Computed values

Calculations on RbEuI₃ (Cmcm) with r2SCAN+rVV10 yield a r.m.s. amplitude of vibration of rubidium parallel to the a axis at 298 K of 0.168 Å, a b-axis RMS displacement of Rb at 298 K of 0.211 Å, a Rb c-axis RMS displacement at 298 K of 0.202 Å, a r.m.s. amplitude of vibration of europium parallel to the a axis at 298 K of 0.137 Å, a b-axis RMS displacement of Eu at 298 K of 0.160 Å and a Eu c-axis RMS displacement at 298 K of 0.152 Å.

Calculations on CaAlF5 (P21/c) with DFT (r2SCAN) yield a r.m.s. amplitude of vibration of fluorine parallel to the a axis at 298 K of 0.120 Å, a b-axis RMS displacement of F at 298 K of 0.122 Å and a F c-axis RMS displacement at 298 K of 0.111 Å.

With r2SCAN+U, we obtain for perovskite lutetium chromite a r.m.s. amplitude of vibration of oxygen parallel to the a axis at 298 K of 0.068 Å, a b-axis RMS displacement of O at 298 K of 0.073 Å and an O c-axis RMS displacement at 298 K of 0.070 Å.

Calculations on SrMnOSe (P2₁/m) with DFT (r2SCAN) yield a r.m.s. amplitude of vibration of oxygen parallel to the a axis at 298 K of 0.116 Å, a b-axis RMS displacement of O at 298 K of 0.111 Å, an O c-axis RMS displacement at 298 K of 0.113 Å, a r.m.s. amplitude of vibration of selenium parallel to the a axis at 298 K of 0.115 Å, a b-axis RMS displacement of Se at 298 K of 0.106 Å and a Se c-axis RMS displacement at 298 K of 0.111 Å.

With DFT (r2SCAN), we obtain for Tb₃Si₂S₈I (C2/c) a r.m.s. amplitude of vibration of sulfur parallel to the a axis at 298 K of 0.101 Å, a b-axis RMS displacement of S at 298 K of 0.101 Å, a S c-axis RMS displacement at 298 K of 0.099 Å, a r.m.s. amplitude of vibration of iodine parallel to the a axis at 298 K of 0.117 Å, a b-axis RMS displacement of I at 298 K of 0.095 Å and an I c-axis RMS displacement at 298 K of 0.169 Å.

With r2SCAN+rVV10, we obtain for Mg₃TeSe₂ (Cc) a r.m.s. amplitude of vibration of magnesium parallel to the a axis at 298 K of 0.129 Å, a b-axis RMS displacement of Mg at 298 K of 0.129 Å, a Mg c-axis RMS displacement at 298 K of 0.132 Å, a r.m.s. amplitude of vibration of tellurium parallel to the a axis at 298 K of 0.122 Å, a b-axis RMS displacement of Te at 298 K of 0.122 Å and a Te c-axis RMS displacement at 298 K of 0.127 Å.

With DFT (r2SCAN), we obtain for BeCdSi₂As₄ (I-4) an As c-axis RMS displacement at 298 K of 0.084 Å and a 298 K rms displacement ⟨u_⊥c²⟩^(1/2) of arsenic atoms of 0.084 Å.

With r2SCAN+U, we obtain for MgNiCo₃O₈ (R-3m) a Mg c-axis RMS displacement at 298 K of 0.103 Å, a 298 K rms displacement ⟨u_⊥c²⟩^(1/2) of magnesium atoms of 0.062 Å, a Ni c-axis RMS displacement at 298 K of 0.060 Å, a 298 K rms displacement ⟨u_⊥c²⟩^(1/2) of nickel atoms of 0.072 Å, a Co c-axis RMS displacement at 298 K of 0.068 Å and a 298 K rms displacement ⟨u_⊥c²⟩^(1/2) of cobalt atoms of 0.054 Å.